First-principles data

- orthorhombic Th(PO4)I (space group Cmcm, orthorhombic): r2SCAN+rVV10 net magnetic moment 0.00 μB per formula unit
- orthorhombic MgVCrO4 (space group Imma, orthorhombic): PBEsol net magnetic moment 1.00 μB per formula unit
- PtPd2Ni6 (space group C2/m): AM05 (remark: another spin order may be lower) magnetic moment 5.09 μB per formula unit
- orthorhombic V2BN (space group Cmcm, orthorhombic): r2SCAN total spin moment per formula unit 0.00 μB